First-principles data

| formula | symmetry | system | functional | remark | result |
|---|---|---|---|---|---|
| Ru2Ge3 | P-4c2 | - | HSE06 | - | formation energy -0.49 eV per atom |
| Sr₂Nb₂O₇ | Cmc2₁ | [001] axis strained uniaxially by -2.4% | PBEsol | doubtful | directionally averaged hole effective mass (harmonic mean) 2.493 m_0 |
| MnN₄H₈Cl₂ | C2/m | - | r²SCAN+rVV10 | - | effective mass of electrons 4.70 m_0 |
| Fd-3m MgCu2(110) on R-3m KDyS2(10-14) | - | - | r²SCAN+rVV10 | - | shortest nearest-neighbour distance across the interface 2.22 angstrom; dipole-induced potential shift at the interface 1.29 eV |
| a-Ge₂₅As₂₈Se₄₇ (at.%) | - | - | r²SCAN with HSE06's shift | a learned potential made the glass | n (λ = 1550 nm) 3.018 |
| MnNbRhSe4 | Cm | - | r²SCAN | - | manganese 3d occupation number per atom 5.4; occupied Mn 3d band centre relative to EF -3.46 eV; rhodium 4d occupation number per atom 8.1; occupied Rh 4d band centre relative to EF -2.88 eV; niobium 4d occupation number per atom 4.1; occupied Nb 4d band centre relative to EF -3.37 eV |
| AlCl₃ | C2/m | (110) surface plane, outermost layer Cl, subsurface Al | r²SCAN+rVV10 | - | shift of the outer Cl atoms toward the vacuum, relative to the slab midplane 0.90 angstrom |
| Ba2AuS3 | Immm | - | r²SCAN+rVV10 | - | principal EFG component Vzz at the Ba site -1.71 ×10²¹ V/m²; Ba quadrupolar asymmetry parameter ηQ 0.29; modulus of the barium nuclear quadrupole coupling e²Qq/h 9.75 MHz; highest Ba NQR frequency 4.94 MHz |
| Ag3AsS4 | Pmn21 | S vacancy, site 2a at 0 0.1 0.61, in the growth that favours it most | r²SCAN with HSE06 band edges | further charges may be stable | formation energy with the Fermi level at midgap 0.61 eV |
| Cs₂K₂HgAs₂ | R3̄m | neutral missing arsenic atom, 28 atoms per supercell | MS-B86bl | doubtful: the moment doesn't fit the electron count, so bands are partly filled on this k-mesh | total magnetic moment per cell 0.750 μB; maximum local spin moment 0.016 μB |
| La₃Rh₂Sn₇ | Cmmm | - | r²SCAN | - | Fermi-level DOS including spin-orbit effects 0.51 per eV per atom |
| ZnAs | Pbca | - | HSE06 with spin–orbit coupling | - | number density of carriers of each sign without doping at 600 K 6.9e+15 cm⁻³; number density of carriers of each sign without doping at 900 K 2.5e+17 cm⁻³ |
| Ni₂V₈O₁₅ | C2/c | - | r²SCAN+U | - | net magnetic moment μ 0.40 μB per atom |
| MnCoSn₄ | - | slab model of the (100) surface, roughly 10 angstroms thick | HSE06 | - | electronic DOS in a window of about ±0.2 eV centered on the Fermi energy 0.373 states/eV per atom; spin polarization near EF -14.92 %; maximum local spin moment 4.100 μB |
| Er₃CuSnS₇ | P6₃ | hydrogen at an interstitial site, Δμ at the growth limit of lowest defect ΔHf | r²SCAN with HSE06 band edges | - | formation energy with the Fermi level at midgap 1.49 eV |
| SrRh2As2 | P21/c | La substituting for Sr, 1 in 8 | r²SCAN-L | - | electronic DOS in a window of about ±0.4 eV centered on the Fermi energy 0.473 states/eV per atom |
| NaCuCdSe₂ | P2/c | - | r²SCAN | - | electron effective mass m* along a direction tilted 11° from the reciprocal axis a* 0.24 m_0; conduction-band effective mass at 11° from the c axis 0.31 m_0; me*[010] 0.57 m_0 |
| Zn₂Ga₄Al₅ | P1̄ | - | r²SCAN | - | mean Bader effective charge QB of Zn -0.42 e; mean Bader effective charge QB of Ga -0.51 e; mean Bader effective charge QB of Al 0.58 e |
| Sc₃SI₄Br₃ | P3m1 | - | r²SCAN+rVV10 | - | calculated minimum direct band gap with spin-orbit coupling 1.71 eV |
| Ca₂AgAu₃Ge₂S₄Se₄ | P2 | - | TM | - | calculated Eg 1.23 eV |
| Pr₃Si₂O₇Cl₃ | P2₁ | - | r²SCAN shifted to the HSE06 gap | 4f levels left out | direct-transition absorption onset at α = 1 × 10⁴ cm⁻¹ 6.47 eV; calculated absorption onset energy minus bandgap 0.13 eV; direct-transition absorption onset at α = 10 × 10⁴ cm⁻¹ 6.86 eV; 589 nm absorption coefficient due to k-conserving transitions 0.00 per μm; limiting efficiency of a 0.5-micrometre-thick solar cell based on the direct absorption spectrum 0.0 % |
| Ni₃InSnSe₂ | R3̄m | - | r²SCAN+rVV10, from the optical spectrum | - | intraband plasma frequency 3.77 eV |
| Ca₂Cu₃ | Cmce | - | r²SCAN | - | G 24 GPa; E 63 GPa |
| Ni₃PtSi₄ | P2₁/m | (001) surface plane, non-spin-polarized | r²SCAN | - | E_surf 1.73 J/m2 |